Q: What does r2SCAN give for Ba2GeS8Sr2Ti (Pm)?
A: The unit cell volume is 379.1 Å³ and the number of formula units Z is 1.

Task: estimate the r2SCAN result for NNb2Ta (C2/m).
Answer: unit cell volume (8 atoms) 119.0 Å³ and volume per atom 14.87 Å³

Task: estimate the r2SCAN result for Ba2GeAs2 (P21/c).
Answer: unit cell volume (Z = 4) 636.6 Å³ and volume per atom 31.83 Å³

Task: estimate the PBEsol result for CoF6GaRb (P-31c).
Answer: unit cell volume 291.7 Å³ and number of atoms in the cell 18

Task: estimate the SevenNet-l3i5 (machine-learned potential) result for O6SnTi2 (C222).
Answer: unit cell volume (18 atoms) 388.3 Å³ and volume per atom 21.57 Å³

Task: estimate the r2SCAN result for O6Sn2Ti (P-31m).
Answer: unit cell volume 101.4 Å³ and number of atoms in the cell 9

Q: What does HSE06 give for Ir2K3O9Y (P-3m1)?
A: The unit cell volume is 196.6 Å³ and the number of atoms in the cell is 15.

Task: estimate the PBEsol result for Bi2O6PbRu (Pmm2).
Answer: unit cell volume (10 atoms) 161.6 Å³

Q: What does HSE06 give for Sr3CaPt2Cu2Al8 (Cm)?
A: The unit cell volume (32 atoms) is 687.8 Å³.

Q: What does r2SCAN give for N3NbSnSr (P-3m1)?
A: The unit cell volume (12 atoms) is 198.7 Å³.

Q: What does GFN1-xTB (tight binding) give for CSi3 (Imm2)?
A: The unit cell volume (Z = 4) is 259.5 Å³.

Task: estimate the r2SCAN result for Al6Tc (Cmcm).
Answer: unit cell volume (Z = 4) 443.8 Å³ and volume per atom 15.85 Å³

Q: What does PBEsol give for HfMnRuRh (F-43m)?
A: The unit cell volume is 240.0 Å³ and the number of atoms in the cell is 16.

Task: estimate the HSE06 result for AgInTe2 (Pna2_1).
Answer: unit cell volume (16 atoms) 547.4 Å³

Task: estimate the PBEsol result for CoNi4 (C2/m).
Answer: unit cell volume 103.7 Å³ and number of atoms in the cell 10

Q: What does SevenNet-l3i5 (machine-learned potential) give for IrO3Ti (R3c)?
A: The unit cell volume (hexagonal axes) is 322.9 Å³, the number of atoms in the cell is 30 and the volume per atom is 10.76 Å³.

Task: estimate the r2SCAN+rVV10 result for BaGa2Mg4Si (P4/mmm).
Answer: unit cell volume 189.6 Å³ and number of atoms in the cell 8

Task: estimate the PBE result for HfN4Ti3 (C2/m).
Answer: unit cell volume 162.9 Å³ and number of formula units Z 2

Q: What does r2SCAN give for HgSnSr (P6_3mc)?
A: The unit cell volume is 175.2 Å³, the number of atoms in the cell is 6 and the volume per atom is 29.20 Å³.

Task: estimate the r2SCAN result for Pd3Rb2Se4 (Fddd).
Answer: unit cell volume 1973 Å³ and number of formula units Z 8

Q: What does r2SCAN give for Ti4Co3Cu (Pmmm) (remark: doubtful)?
A: The unit cell volume (Z = 1) is 109.0 Å³ and the volume per atom is 13.62 Å³.

Q: What does r2SCAN+U give for F6LiMo (C2/m)?
A: The unit cell volume is 216.6 Å³ and the number of formula units Z is 2.

Q: What does PBEsol give for LuMg3N3O3Ti2 (C2/m)?
A: The unit cell volume is 243.4 Å³ and the number of formula units Z is 2.

Task: estimate the optB88-vdW result for In4Se3 (Pnnm).
Answer: unit cell volume (28 atoms) 807.5 Å³ and volume per atom 28.84 Å³

Task: estimate the r2SCAN result for AsBa2CuS3Sr2 (P6_3/mmc).
Answer: unit cell volume (18 atoms) 505.4 Å³

Task: estimate the r2SCAN result for Pt4Zn3Ge5 (P-43m).
Answer: unit cell volume 211.0 Å³ and number of atoms in the cell 12

Task: estimate the PBEsol result for In4PN3 (P-43m).
Answer: unit cell volume 140.8 Å³, number of atoms in the cell 8 and volume per atom 17.61 Å³

Task: estimate the PET-OMat-S (machine-learned potential) result for β-Mn2O7V2 (remark: not the ground state).
Answer: unit cell volume 293.2 Å³ and number of formula units Z 2

Task: estimate the revPBE result for O2Ti (Fd-3m).
Answer: unit cell volume 597.9 Å³ and number of formula units Z 8

Q: What does PBE give for C2SiW (P3m1)?
A: The unit cell volume (4 atoms) is 47.15 Å³ and the volume per atom is 11.79 Å³.

Q: What does PBEsol give for C2HfZr (P4/mmm)?
A: The unit cell volume is 49.89 Å³ and the number of formula units Z is 1.

Task: estimate the r2SCAN result for BFeV (Cmcm).
Answer: unit cell volume 118.7 Å³ and number of formula units Z 4